Mo(100)|CaO|MnO at −1.2% strain by PBE+U => work function 2.55 eV, E_ord 18.2 meV, thin-film stress -9.16 N/m, interfacial work of separation 1.53 J/m^2